Simulation summary

- Al2TeS2 (I41md): r2SCAN average sound velocity vm 2.96 km/s, longitudinal sound velocity along the fastest direction 4.69 km/s, minimum acoustic velocity v_min over all propagation directions 2.28 km/s, polycrystalline specific acoustic impedance ρv_L 14.0 MRayl, Cahill's glass limit of the phonon thermal conductivity at 300 K 0.59 W/m·K